Calculated properties

Cl4CsRbTl2 in P2/m, monoclinic was studied in r²SCAN+rVV10, where its zz component of the Cs electric-field-gradient tensor in its principal axis system equals -2.17 ×10²¹ V/m², its ηQ(Cs) equals 0.89, its magnitude of CQ(Cs) equals 0.180 MHz, its Cs NQR frequency ν_NQR (highest line) equals 0.035 MHz, its zz component of the Rb electric-field-gradient tensor in its principal axis system equals -1.32 ×10²¹ V/m² and its ηQ(Rb) equals 0.63. α-Na2O4U was studied in hybrid DFT (HSE06), where its computed smallest valence-to-conduction band separation at the same k-point equals 3.87 eV. Within r²SCAN+rVV10, the (01-12) CrF3 surface in R-3c, rhombohedral (remark: about 0.9 eV more on a face of like energy) is found to have a surface semi-local DFT electron affinity (EA) of 5.76 eV and a depth of the valence band maximum below the vacuum level in semilocal DFT of 8.81 eV. Within DFT (r2SCAN), Cr2Mn10Y in Cmcm, orthorhombic is found to have an electronic DOS at the Fermi energy of 0.66 per eV per atom. Within DFT (LDA), I4LiY in P21/m, monoclinic is found to have a computed Eg of 1.1 eV. SeTe2 in P63mc, hexagonal (+3% uniaxial strain along [0001], other dimensions held) was studied in TASK (remark: doubtful), where its hole conductivity effective mass (directional harmonic mean) equals 0.538 m0. Within r²SCAN+rVV10, ZrGeSeS3 in Cmc21 is found to have a computed Eg of 0.8 eV. Within DFT (r2SCAN), Mo2O6Sr in Pbcn, orthorhombic is found to have a calculated density of 5.34 g/cc, a signed distance to the hull of all other phases (positive above) of 117 meV per atom and a cohesive energy per atom of 5.78 eV/atom. Within r²SCAN+rVV10, Au3Tl2Te2 in I213 is found to have a modulus of rigidity of 9 GPa and a Young's modulus E of 26 GPa. Within DFT (r2SCAN), Al3Hf3NiSi2 in P-62m, hexagonal is found to have an electron occupation of the 3p subshell per silicon atom of 3.0 and an occupied Si 3p band center relative to the Fermi level of -3.84 eV. Within DFT (r2SCAN), C3Na3O9Y in Ama2, orthorhombic is found to have a mean Bader atomic volume of sodium of 8.1 Å³, a mean Bader atomic volume of yttrium of 12.0 Å³, a mean Bader atomic volume of carbon of 3.3 Å³ and a mean Bader atomic volume of oxygen of 15.1 Å³. AgPd2Sn2 in P-3m1, trigonal was studied in PET-OMAD-S (machine-learned potential), where its lowest q = 0 optical phonon frequency ν_opt (minus sign if imaginary) equals 70.71 cm-1. Within DFT (r2SCAN), Ga4PtSn2Sr2 in I4/mmm, tetragonal is found to have a partial DOS of Sr 4d states at EF per eV and Sr atom of 0.37, a partial DOS of Pt 5d states at EF per eV and Pt atom of 0.22, a partial DOS of Ga 4s states at EF per eV and Ga atom of 0.072, a partial DOS of Ga 4p states at EF per eV and Ga atom of 0.18, a partial DOS of Sn 5s states at EF per eV and Sn atom of 0.045 and a partial DOS of Sn 5p states at EF per eV and Sn atom of 0.21. the (110) CsCl-type AlRh surface (AlRh-terminated, with AlRh beneath) was studied in DFT (r2SCAN), where its surface energy γ equals 2.0 J/m2. Within DFT (r2SCAN), chalcopyrite-ordered AsGa2Sb is found to have a computed smallest valence-to-conduction band separation at the same k-point of 0.60 eV. In experiments on GaAs0.5Sb0.5 (alloy, F-43m), the band gap is 0.81 eV. Within hybrid DFT (HSE06), CdMg2O8V2 in P21/c, monoclinic (temperature: 300) is found to have a c-axis κl at T = 300 K obtained by solving the BTE at the HSE06 level of 2.27 W/m·K. Within DFT (r2SCAN), Na3NpO6Sr2 in C2/m, monoclinic is found to have a ΔE_hull of 17 meV per atom, a cohesive energy per atom of 5.02 eV/atom, a calculated density of 5.26 g/cc and an E_form (SOC) of -2.684 eV/atom. Positive charge carriers (holes) in cotunnite-type S2Th was studied in r²SCAN + SOC, where its (S²σ/τ)_max at T = 300 K subject to abs(S) ≥ 100 μV/K equals 10 ×10¹⁰ W/(m K² s). Within DFT (r2SCAN), Ni20P13Zr6 in P-6, hexagonal is found to have an average Zr Bader charge of 1.73 e, an average Ni Bader charge of -0.02 e and an average P Bader charge of -0.78 e. Within hybrid DFT (HSE06), interstitial N in amorphous Sc2O3 (mean over sites, Fermi level at the valence band's top, against N2 molecules) (remark: this method failed its lab check; a learned potential made the glass) is found to have an E_form for charge state +1 of 1.13 eV, an E_form for charge state 0 of 3.64 eV, an E_form for charge state -1 of 6.30 eV, an E_form for charge state -2 of 9.63 eV and an E_form for charge state -3 of 12.29 eV. Ga2La2Pd3 in Cmcm, orthorhombic was studied in DFT (r2SCAN) (remark: metallic, and in good metals electrons carry most of the heat), where its bulk modulus divided by modulus of rigidity equals 5.86, its longitudinal elastic wave velocity (vl) equals 3.72 km s⁻¹, its transverse elastic wave velocity vt equals 1.39 km s⁻¹, its mean acoustic wave velocity equals 1.57 km s⁻¹, its Debye temp. equals 169 K and its minimum phonon thermal conductivity equals 0.47 W/m·K. Within r²SCAN with HSE06 band edges, antimony at the germanium position in MgAgAs-type GePtTi (in the growth that favours it most) (remark: further charges may be stable) is found to have a formation energy at the VBM for charge state +1 of -0.72 eV and a formation energy at the VBM for charge state 0 of 0.89 eV. Within DFT (r2SCAN), Ag4Al2Zn5 in P2/m, monoclinic is found to have an electronic DOS at the Fermi energy of 0.25 per eV per atom. AsCu2O4 in I41/amd, tetragonal was studied in r²SCAN+U, where its magnitude of CQ(As) equals 6.08 MHz, its As NQR frequency ν_NQR (highest line) equals 3.04 MHz, its zz component of the O electric-field-gradient tensor in its principal axis system equals 14.5 ×10²¹ V/m², its ηQ(O) equals 0.31, its magnitude of CQ(O) equals 8.95 MHz and its O NQR frequency ν_NQR (highest line) equals 2.64 MHz.